MS0 gives NaCd2InSe4 (I-42m) a unit cell volume (16 atoms) of 477.1 Å³.

r²SCAN+rVV10 predicts that LuAgCd3Se5 (P3m1) has a unit cell volume (10 atoms) of 271.0 Å³.